Calculated properties

a fcc Co(100)/Ba2MgWO6(100) junction was studied in r²SCAN+rVV10, where its shortest nearest-neighbor distance across the interface equals 1.96 Å and its potential step due to the interface dipole equals 0.269 eV.

LaV(PO4)2 [C2] was studied in r²SCAN+U and HSE06, where its highest polar LO phonon frequency equals 1207 cm-1.

Pb(SeH)I [P6_3mc] was studied in r²SCAN+rVV10, where its H–Se nearest-neighbor distance equals 1.47 Å, its Pb–Se nearest-neighbor distance equals 3.00 Å and its H–I nearest-neighbor distance equals 3.22 Å.

ZrRh6Si4 [P-6m2] was studied in DFT (r2SCAN), where its mean Bader atomic volume of zirconium equals 14.0 Å3, its mean Bader atomic volume of rhodium equals 16.5 Å3 and its mean Bader atomic volume of silicon equals 10.4 Å3.

Within DFT (r2SCAN), VNi9Ge2 [P4/mmm] is found to have a L* value of 85, an a* of -2, a b* value of 4 and a CIE 1976 a,b chroma of 5.

Within r²SCAN+rVV10, KHBr [C2/m] is found to have a mean Bader atomic volume of potassium of 22.5 Å3, a mean Bader atomic volume of hydrogen of 9.6 Å3 and a mean Bader atomic volume of bromine of 47.0 Å3.

Ba2Pt6BAs [R-3m] was studied in DFT (r2SCAN), where its L* value equals 79, its a* equals -2, its b* value equals 6 and its CIE 1976 a,b chroma equals 6.

Within DFT (r2SCAN), Sr5Zn4 [C2/m] is found to have a smallest zinc–zinc separation d_min of 2.60 Å and a Sr–Zn nearest-neighbor distance of 3.33 Å.